DFT results

According to r²SCAN+rVV10 with HSE06 band edges, fcc Ni(100)/orthorhombic GeAsSe(001) (remark: this method failed a lab check: a barrier's change between two metals on one substrate) has an electron injection barrier of 1.26 eV and a hole injection barrier of 1.01 eV.